DFT results

Compound & Space group & System & Theory & Remark & Calculated band gap [eV] & experimental value \\
\hline
Sn₃PtS₆Se₂ & P3m1, #156 & -2.4% uniaxial deformation along [112̄0] & HSE12 & - & 1.20 & - \\
In2Al4As5Sb & P3m1 & - & hybrid DFT (HSE06) & - & 1.05 & - \\
Mg₀.₆₂₅Cu₀.₃₇₅O & Fm3̄m, #225 & random mixed crystal & hybrid DFT (HSE06) & The cell didn't keep the structure that is given, since it was strained by 6%, so its values are those of a distorted form & 3.08 & - \\
silver aluminum sulfide (AgAlS₂) & R3m, #160 & - & vdW-DF-C09 & - & 1.67 & AgAlS2 (chalcopyrite, I-42d): band gap 3.13 eV \\
K₂SiB₆As & R3̄m, #166 & - & DFT (r2SCAN) & - & 1.72 & - \\
ordered LaAl₀.₅Ga₀.₅O₃ & P2₁/c, #14 & - & hybrid DFT (HSE06) & - & 5.41 & - \\
HgMnSbI₆ & P312, #149 & - & hybrid DFT (HSE06) & - & 0.00 & - \\
Mn₂OsSi & Pmmm, #47 & - & OFR2 & doubtful & 0.00 & - \\
Tl2ScP2S7 & C2 & - & r2SCAN+rVV10 & - & 2.15 & - \\
ordered Ga₀.₅Al₀.₅N & Pmn2₁, #31 & (001)-plane biaxial strain: -3% & r2SCAN+D3(BJ) & - & 3.54 & - \\
Zn₆GaHfSnO₄N₅ & Cc, #9 & - & hybrid DFT (HSE06) & - & 2.02 & - \\
MgAg₉Zn₂ & P4/mmm, #123 & - & DFT (r2SCAN) & - & 0.00 & - \\
Sr₄CoHfO₈ & Cmmm, #65 & - & hybrid DFT (HSE06) & - & 2.91 & - \\
CsLuMgSe₃ & Cmcm, #63 & - & hybrid DFT (HSE06) & - & 3.35 & - \\
HgAl2Se2 & C2/m & - & hybrid DFT (HSE06) & - & 1.69 & - \\
Ba2VOF6 & Cc & - & hybrid DFT (HSE06) & - & 3.52 & - \\
zirconium trisulfide (ZrS₃) & P2₁/m, #11 & - & DFT-PBE & - & 1.14 & optical gap 2.17 eV (monoclinic, single crystal, optical transmission) \\
KSbI₄ & C2/m, #12 & - & DD-r2SCANH & - & 2.50 & - \\
C₇H₆Cl₄N₂O₂ & Cc, #9 & at a pressure of 2 GPa & rVV10 & - & 2.59 & - \\
Co₃Ir & I4/mmm, #139 & - & DFT (r2SCAN) & - & 0.00 & - \\
LaZrGe & P4/nmm, #129 & - & optB86b-vdW & - & 0.00 & - \\
barium manganese fluoride (BaMnF₄) & Cmc2₁, #36 & - & rVV10 & - & 2.26 & - \\
half-Heusler ScAuSn & - & - & HSE12 & - & 0.42 & - \\
ordered Sc₀.₂₅Ga₀.₂₅Al₀.₅N & Cmmm, #65 & (100)-plane biaxial strain: +2% & DFT (r2SCAN) & - & 2.64 & - \\
Mg₂NiAg & P4/mmm, #123 & - & hybrid DFT (HSE06) & - & 0.00 & - \\
aluminum arsenite (AlAsO₃) & R3̄, #148 & - & DD-r2SCANH with spin-orbit coupling & - & 6.68 & - \\
KFeAs(1 0 0) slab & P4/nmm, #129 & film thickness 9.6 Å & SCAN+rVV10 & - & 0.00 & - \\
AgAuS₂ & P2₁/c, #14 & - & hybrid DFT (HSE06) & - & 0.85 & - \\
Sb₁.₂₅Y₀.₇₅S₃ & Pnma, #62 & random mixed crystal & hybrid DFT (HSE06) & - & 2.23 & - \\
NiCuSb₂ & P3̄m1, #164 & (112̄0)-plane biaxial strain: +1% & PBEsol+DMFT & - & 0.00 & - \\
RbAgPu₂Te₄ & Cmcm, #63 & - & r2SCAN+rVV10 & - & 0.50 & - \\
Ca₈CoPt & Fm3̄m, #225 & - & WC & - & 0.00 & - \\